CoMgCr4O8 [F-43m]
functional: PET-OMat-S (machine-learned potential)
remark: not the ground state
unit-cell volume: 611.0 Å³
number of formula units Z: 4

Fe7InCN [F-43m]
functional: BEEF-vdW
unit-cell volume: 462.7 Å³
number of formula units Z: 4

LuScNi2Ga4 [Amm2]
functional: PET-OMat-S (machine-learned potential)
unit-cell volume: 259.1 Å³
number of formula units Z: 2

cubic LuZr3N4 [Pm-3m]
functional: WC
unit-cell volume: 96.01 Å³
number of atoms in the cell: 8